Computed values

r2SCAN+rVV10 gives Ba8PtN2 (C2/c) a net moment m per formula unit of 0.65 μ_B.

DFT-r2SCAN predicts that HfMoB2 (Amm2) has a net moment m per formula unit of 0.00 μ_B.

DFT-r2SCAN gives chalcopyrite AgAlS2 a net moment m per formula unit of 0.00 μ_B.

r2SCAN+rVV10 gives K5Cu2Cd4W4Te8Cl15 (R3) a net moment m per formula unit of 0.00 μ_B.